intermetallic Ti₄Nb₂Ni₉ (space group Cm) by r2SCAN meta-GGA => density of states within about 0.4 eV of the Fermi energy 0.863 states/eV per atom, mixing energy relative to Ti₂Ni₃ and Nb₂Ni₃ in the C2/m structure 3.827 meV atom⁻¹
FeAlO2Cl2 (space group Pmm2) by r2SCAN+U+rVV10 => net magnetic moment μ 0.00 μ_B/atom
AgCrHfS4 (space group Imma) by r2SCAN with spin–orbit coupling => orbital moment μ_L of Cr for b-axis magnetisation -0.023 μB
ordered BaSe₀.₂₅S₀.₇₅ (space group Cmmm) by r2SCAN+rVV10 => rms displacement of S along the a axis at 298 K 0.107 Å, S rms displacement from equilibrium along b, ⟨u_b²⟩^(1/2), at 298 K 0.106 Å, S c-axis RMS displacement at 298 K 0.106 Å